{"formula": "BaGa₂S₂Se₂", "sg": "Cccm, no. 66", "xc": "r2SCAN+rVV10", "abs(C_Q) for S [MHz]": 15.9, "S NQR frequency ν_NQR (highest line) [MHz]": 8.18}
{"formula": "K2UZr2Se6", "sg": "C2/m", "xc": "r2SCAN+rVV10", "abs(C_Q) for Zr [MHz]": 7.45, "Zr NQR frequency ν_NQR (highest line) [MHz]": 2.23}
{"formula": "C10H8Br2CdCl2N2", "sg": "P21/c", "xc": "r2SCAN+rVV10", "abs(C_Q) for Cl [MHz]": 12.4, "Cl NQR frequency ν_NQR (highest line) [MHz]": 6.25}
{"formula": "F₆GaInMg", "sg": "P312, no. 149", "xc": "r²SCAN", "abs(C_Q) for In [MHz]": 51.9, "In NQR frequency ν_NQR (highest line) [MHz]": 8.65, "electric field gradient V_zz at Ga [×10²¹ V/m²]": 0.96, "η_Q(Ga)": 0.00, "abs(C_Q) for Ga [MHz]": 3.96, "Ga NQR frequency ν_NQR (highest line) [MHz]": 1.98}